Simulation summary

| crystal | space group | functional | result |
|---|---|---|---|
| SbTaSe4 | Cm | PBE+D3(BJ) | volume of the conventional unit cell 290.0 Å³; number of atoms in the cell 12; volume per atom 24.17 Å³ |
| 14H-SiC | P3m1 | LDA | volume of the conventional unit cell (28 atoms) 282.1 Å³ |
| Cd2Zn2S3Se | Cmm2 | LDA | volume of the conventional unit cell 349.1 Å³; number of formula units Z 2; volume per atom 21.82 Å³ |
| chalcopyrite AgGaSe2 | I-42d | r2SCAN | volume of the conventional unit cell 398.0 Å³; number of formula units Z 4; volume per atom 24.88 Å³ |
| Sn2PbTe3 | C2/c | BEEF-vdW | volume of the conventional unit cell 838.1 Å³; number of atoms in the cell 24 |
| CuBiNCl | R3m | LDA | volume of the conventional unit cell (hexagonal axes, 12 atoms) 202.8 Å³; volume per atom 16.90 Å³ |
| CaMg6Zn6 | P6/mmm | r2SCAN | volume of the conventional unit cell 242.0 Å³; number of atoms in the cell 13; volume per atom 18.62 Å³ |
| (CNCl)4(CCl4) | I-4 | r2SCAN+rVV10 | volume of the conventional unit cell (Z = 2) 768.7 Å³; volume per atom 22.61 Å³ |
| Gd2LuScS6 | P21/c | r2SCAN | volume of the conventional unit cell 445.6 Å³; number of formula units Z 2 |
| ZnS | Cmc21 | Stillinger-Weber (force field) | volume of the conventional unit cell (Z = 4) 158.0 Å³ |
| Y2O2Te | I4/mmm | r2SCAN | volume of the conventional unit cell 191.2 Å³; number of formula units Z 2 |
| BaHfP2O8 | C2/m | r2SCAN | volume of the conventional unit cell (Z = 2) 357.6 Å³ |
| Cs2TlRhF6 | Fm-3m | r2SCAN | volume of the conventional unit cell 786.0 Å³; number of formula units Z 4; volume per atom 19.65 Å³ |
| La3Ga4Ge4 | Immm | r2SCAN+rVV10 | volume of the conventional unit cell (Z = 2) 490.8 Å³ |
| orthorhombic CuTa2O6 | Pmmm | r2SCAN+U | volume of the conventional unit cell 425.9 Å³; number of formula units Z 4; volume per atom 11.83 Å³ |
| HfN | P63/mmc | PBEsol | volume of the conventional unit cell (4 atoms) 45.54 Å³; volume per atom 11.39 Å³ |
| YNiAl | P-62m | LAK | volume of the conventional unit cell (Z = 3) 168.6 Å³ |
| Ba3N | P63/mcm | PBE | volume of the conventional unit cell (Z = 2) 363.5 Å³ |
| Sn3S2SeTe3 | R3 | rev-vdW-DF2 | volume of the conventional unit cell (hexagonal axes, Z = 3) 751.1 Å³; volume per atom 27.82 Å³ |
| c-BN | - | r2SCAN+D4 | volume of the conventional unit cell 46.91 Å³; number of formula units Z 4; volume per atom 5.864 Å³ |
| Ga3AlN3As | Cm | r2SCAN | volume of the conventional unit cell 215.7 Å³; number of atoms in the cell 16 |
| Bi3RuO7 | C2221 | r2SCAN | volume of the conventional unit cell (Z = 4) 626.6 Å³ |
| Hf2ZnN | R-3m | PBEsol | volume of the conventional unit cell (hexagonal axes) 181.5 Å³; number of atoms in the cell 12; volume per atom 15.13 Å³ |
| SnSiGe | Cm | SevenNet-l3i5 (machine-learned potential) | volume of the conventional unit cell 310.7 Å³; number of formula units Z 4; volume per atom 25.89 Å³ |
| HfTi2IrAu2Al3 | Amm2 | HSE06 | volume of the conventional unit cell 303.1 Å³; number of atoms in the cell 18 |
| V4CrIr5 | P4/mmm | r2SCAN | volume of the conventional unit cell (10 atoms) 135.3 Å³; volume per atom 13.53 Å³ |
| Mg2AsH | R-3m | LDA | volume of the conventional unit cell (hexagonal axes) 180.0 Å³; number of formula units Z 3 |
| Mg2HgZnSe2S2 | C2 | HSE06 | volume of the conventional unit cell 389.9 Å³; number of formula units Z 2 |
| Ca3Pr5Zn4 | P4/mmm | r2SCAN | volume of the conventional unit cell (12 atoms) 368.5 Å³; volume per atom 30.71 Å³ |
| CdS | P63mc | PET-OMat-S+D3(BJ) (machine-learned potential) | volume of the conventional unit cell 201.6 Å³; number of atoms in the cell 8; volume per atom 25.20 Å³ |
| C11b MoGe2 | - | HSEsol | volume of the conventional unit cell 87.16 Å³; number of atoms in the cell 6; volume per atom 14.53 Å³ |
| TlBi2Te4 | R-3m | rev-vdW-DF2 | volume of the conventional unit cell (hexagonal axes, 21 atoms) 716.9 Å³ |